DFT results

cubic perovskite PbMnO3
functional: r2SCAN+U
wavelength at the reflectance minimum: 680 nm
R_min at the reflectivity dip: 12 %

Na2CuPuCl8 (space group P-1)
functional: r2SCAN+rVV10
hole eff. mass (2° from ab-plane normal): 3.3 mₑ
hole mass mh at 2° off the b-axis: 9.9 mₑ
hole effective mass mh* at 2° from the (100) normal: 29 mₑ

Mn2Co (space group I4/mmm)
functional: r2SCAN
interband part of Im ε(ω) at a photon energy of 0.5 eV: 56
interband part of Im ε(ω) at a photon energy of 0.75 eV: 54
interband part of Im ε(ω) at a photon energy of 1 eV: 38
interband part of Im ε(ω) at a photon energy of 1.25 eV: 30
interband part of Im ε(ω) at a photon energy of 1.5 eV: 29
interband part of Im ε(ω) at a photon energy of 2 eV: 21

ordered Cd0.5Zn0.5Sb0.5As0.5 (space group Pca2_1)
functional: r2SCAN
κL along a at room temperature (BTE, r2SCAN): 1.12 W/m·K
b-axis κl at room temperature obtained by solving the BTE with the r²SCAN functional: 1.24 W/m·K
lattice contribution to the c-axis thermal conductivity at room temperature from Boltzmann transport theory at the r2SCAN level: 1.25 W/m·K
Λ50 at room temperature (phonon BTE, r2SCAN): 54.4 nm
isotropic average of the lattice thermal conductivity tensor at room temperature without isotopic disorder (phonon Boltzmann equation, r2SCAN meta-GGA): 1.21 W/m·K
r2SCAN BTE 4ph share of heat-carrying phonon scattering at room temperature: 8.8 %

Hf2WAl3 (space group R-3m)
functional: SevenNet-l3i5 (machine-learned potential)
cell volume per atom: 18 Å³/atom

double perovskite Sr2GdSbO6, (010) surface plane, top layer O, then O and SrO
functional: r2SCAN
magnetization integrated within the sphere around each topmost Gd atom: 6.74 Bohr magnetons

amorphous germanium-arsenic-selenium (25 at.% Ge, 10 at.% As and 65 at.% Se)
functional: r2SCAN
remark: a learned potential made the glass
ε(0): 8.566

MgNi2F6 (space group P-31m)
functional: r2SCAN+U shifted to the HSE06 gap
direct-transition absorption onset at α = 1 × 10⁴ cm⁻¹: 6.41 eV
computed offset of the absorption onset above the band gap: 0.01 eV
direct-transition absorption onset at α = 10 × 10⁴ cm⁻¹: 8.13 eV
direct absorption coefficient at 589 nm: 0.00 per μm
ideal solar conversion efficiency of a 0.5 micron thick PV cell without phonon-assisted absorption: 0.0 %

AlTi4N3 (space group P63/mmc), (10-10) surface
functional: r2SCAN
surface energy: 1.9 J/m²

NiP2O7 (space group P2_1)
functional: r2SCAN+U
density-of-states mass of conduction electrons: 1.8 mₑ
effective density of states in the conduction band at room temperature: 6e+19 cm⁻³
spacing of the two lowest CBs: 0.28 eV
effective mass of a hole (m*h): 8.4 mₑ
mh* (DOS): 15 mₑ
effective DOS Nv (T = 300 K): 1.5e+21 cm⁻³

HfO2 (space group Pca2_1), aluminum–lanthanum defect pair (Al_Hf–La_Hf)
functional: HSE06
remark: the host may rearrange around Al_Hf–La_Hf(0)
complex binding energy (energy cost of separating the pair) for Al_Hf⁰ + La_Hf⁰ ⇌ (Al_Hf–La_Hf)⁰: 1.61 eV

Mg14MnFeO16 (space group Pmmm)
functional: r2SCAN+U and HSE06
frequency ω of the strongest infrared-active mode: 371 cm⁻¹
infrared intensity IIR of the strongest IR-active phonon: 5779 km/mol
sum of IR intensities: 19440 km/mol
maximum polar-mode LO frequency ωLO: 707 cm⁻¹

GdCoTeO6 (space group P-31c)
functional: r2SCAN+U
energy above the hull (EAH): 0.0 meV atom⁻¹
theoretical density: 6.69 g/cm^3
ΔEf with SOC: -2.034 eV per atom

Mg3MnSe4 (space group P-43m)
functional: r2SCAN+rVV10
electric field gradient Vzz at Mg: 0.042 ×10²¹ V/m²
quadrupole asymmetry parameter for magnesium: 0.00
magnitude of CQ(Mg): 0.203 MHz
highest zero-field quadrupole resonance frequency of the Mg nuclei: 0.061 MHz
electric field gradient Vzz at Mn: 0.011 ×10²¹ V/m²
quadrupole asymmetry parameter for manganese: 0.00

Zr6AuGa (space group Pm-3)
functional: BLYP
DOS near EF (about ±0.2 eV): 0.977 states/eV per atom

C14H18N2O5Zn (space group C2/c)
functional: r2SCAN+rVV10 shifted to the HSE06 gap
refractive index n for 589 nm light polarised at 12° to the c axis: 1.61
refractive index along the b axis at 589 nm: 1.85
index of refraction at 589 nm along a principal axis tilted 15° from a: 1.86

TlCdInBr4 (space group P21/m)
functional: r2SCAN+rVV10
6s orbital population per Tl atom (occupied states): 2.0
thallium 6s band centre (filled states only, valence band top at zero): -3.91 eV
6p orbital population per Tl atom (occupied states): 0.8
4d orbital population per Cd atom (occupied states): 10
cadmium 4d band centre (filled states only, valence band top at zero): -7.92 eV
5s orbital population per In atom (occupied states): 1.9

Ag2Sn2Te3 (space group P21/c)
functional: r2SCAN+rVV10
⟨V_Bader⟩(Ag): 21.4 Å3
⟨V_Bader⟩(Sn): 27.2 Å3
⟨V_Bader⟩(Te): 35.2 Å3

RbSrCl3 (space group Pnma), (001) surface plane, 7.6 Å film
functional: r2SCAN
surface ionization potential: 7.0 eV

SrSnSb2 (space group I4/mcm)
functional: r2SCAN+rVV10
electric field gradient Vzz at Sr: 2.11 ×10²¹ V/m²
quadrupole asymmetry parameter for strontium: 0.00
magnitude of CQ(Sr): 15.6 MHz
highest zero-field quadrupole resonance frequency of the Sr nuclei: 2.60 MHz
electric field gradient Vzz at Sn: 0.40 ×10²¹ V/m²
quadrupole asymmetry parameter for tin: 0.00

TaNiP (space group Pnma), (010) surface plane, 5.3 Å film
functional: r2SCAN
surface energy: 2.4 J/m²

ScHf4N5 (space group I4/m)
functional: r2SCAN
bare Drude plasma energy: 7.84 eV
minimum Drude plasma frequency over polarization directions: 7.58 eV
energy of the lowest plasmon mode: 3.12 eV
width of the transparency window above the plasmon: 0.19 eV
plasmonic FOM (−Re ε/Im ε) at 633 nm: 9.2
solar-weighted absorptance of an optically thick sample: 12 %

Pd8Ga2Sb (space group C2/m)
functional: r2SCAN
CIELAB lightness L*: 79
CIELAB a* (+ red, − green): 0.00
CIELAB b* (+ yellow, − blue): 6
C* (CIELAB color): 6

ZrAl3-type Pd3Tl (space group I4/mmm)
functional: r2SCAN + SOC
remark: The undoped crystal's own electrons and holes change the coefficient by 10 μV/K or more up to 10²¹ per cm³ at 300 K, up to 10²¹ at 600 K and up to 10²¹ at 900 K, and the second set's often at heavier doping and lower temperature too. Those values, of which some even have their sign reversed, hang on the overlap, and on giving electrons and holes the same relaxation time
intrinsic electrical conductivity in the a direction divided by the relaxation time at room temperature: 130 ×10¹⁸ per Ω m s
intrinsic electrical conductivity in the a direction divided by the relaxation time at 600 K: 130 ×10¹⁸ per Ω m s
intrinsic electrical conductivity in the a direction divided by the relaxation time at 900 K: 140 ×10¹⁸ per Ω m s
intrinsic c-axis conductivity normalised by the relaxation time τ at room temperature: 110 ×10¹⁸ per Ω m s
intrinsic c-axis conductivity normalised by the relaxation time τ at 600 K: 100 ×10¹⁸ per Ω m s
intrinsic c-axis conductivity normalised by the relaxation time τ at 900 K: 110 ×10¹⁸ per Ω m s